Calculated properties

## BaCoLaO4 (P212121, no. 19)
r2SCAN+U results
ΔE_hull: 0.0 meV/atom
density ρ: 6.25 g/cc

## GeRbS3Tl (C2/m, no. 12)
r2SCAN+rVV10 results
ΔE_hull: 0.0 meV/atom
E_coh: 3.57 eV per atom
density ρ: 4.49 g/cc
spin-orbit-corrected formation energy per atom: -0.796 eV per atom

## C11H14CuN4O7 (P-1, no. 2)
r2SCAN+rVV10 results
ΔE_hull: 161 meV/atom
E_coh: 4.83 eV per atom
density ρ: 1.93 g/cc

## Cs2HgPb (Cmcm, no. 63)
r2SCAN meta-GGA results
ΔE_hull: 0.0 meV/atom
E_coh: 1.49 eV per atom
density ρ: 5.82 g/cc
spin-orbit-corrected formation energy per atom: -0.365 eV per atom

## Cd2H2Mg2O5 (P-3m1, no. 164)
r2SCAN+rVV10 results
ΔE_hull: 32 meV/atom
E_coh: 4.15 eV per atom
density ρ: 5.39 g/cc

## RbSn2(AsO4)3 (R-3c)
r2SCAN meta-GGA results
ΔE_hull: 11 meV/atom
E_coh: 4.38 eV per atom
density ρ: 4.43 g/cc
spin-orbit-corrected formation energy per atom: -1.602 eV per atom

## Cl6Hg2Sr (C2/m, no. 12)
r2SCAN+rVV10 results
ΔE_hull: 89 meV/atom
E_coh: 2.71 eV per atom
density ρ: 4.48 g/cc
spin-orbit-corrected formation energy per atom: -1.447 eV per atom

## AgBr6Ta (C2/m, no. 12)
r2SCAN+rVV10 results
ΔE_hull: 45 meV/atom
E_coh: 3.40 eV per atom
density ρ: 5.41 g/cc
spin-orbit-corrected formation energy per atom: -0.848 eV per atom

## Ba2Hf7O16 (R-3, no. 148)
r2SCAN meta-GGA results
ΔE_hull: 46 meV/atom
E_coh: 7.46 eV per atom
density ρ: 9.14 g/cc
spin-orbit-corrected formation energy per atom: -3.692 eV per atom

## C15H9F5N2O2SSe (P-1, no. 2)
r2SCAN+rVV10 results
ΔE_hull: 424 meV/atom
E_coh: 4.92 eV per atom
density ρ: 1.99 g/cc

## GaInO6W (P-31c, no. 163)
r2SCAN meta-GGA results
ΔE_hull: 42 meV/atom
E_coh: 5.44 eV per atom
density ρ: 7.54 g/cc
spin-orbit-corrected formation energy per atom: -2.074 eV per atom

## Cs2CePd3F12 (R-3m)
r2SCAN meta-GGA results
ΔE_hull: 92 meV/atom
E_coh: 4.02 eV per atom
density ρ: 4.73 g/cc

## MoO6Sr2Zr (P21/c, no. 14)
r2SCAN+U results
ΔE_hull: 4 meV/atom
density ρ: 5.68 g/cc

## Ce2O9P2 (Cmce, no. 64)
r2SCAN meta-GGA results
ΔE_hull: 0.0 meV/atom
E_coh: 6.14 eV per atom
density ρ: 3.98 g/cc

## Cs4La3O8Y (R-3m, no. 166)
r2SCAN meta-GGA results
ΔE_hull: 14 meV/atom
E_coh: 5.39 eV per atom
density ρ: 5.89 g/cc

## AgBiCoF6 (P-31c, no. 163)
r2SCAN+U results
ΔE_hull: 97 meV/atom
density ρ: 5.89 g/cc
spin-orbit-corrected formation energy per atom: -2.059 eV per atom

## AlMgNbRu (F-43m, no. 216)
r2SCAN meta-GGA results
ΔE_hull: 103 meV/atom
E_coh: 4.88 eV per atom
density ρ: 6.58 g/cc

## Sr5(PO4)3Cl (P63/m)
r2SCAN meta-GGA results
ΔE_hull: 0.0 meV/atom
E_coh: 5.76 eV per atom
density ρ: 4.13 g/cc

## MoO6Sr3 (P1, no. 1)
r2SCAN meta-GGA results
ΔE_hull: 0.0 meV/atom
E_coh: 5.68 eV per atom
density ρ: 5.31 g/cc

## BiCl6KTl2 (R3, no. 146)
r2SCAN+rVV10 results
ΔE_hull: 50 meV/atom
E_coh: 3.04 eV per atom
density ρ: 4.49 g/cc
spin-orbit-corrected formation energy per atom: -1.355 eV per atom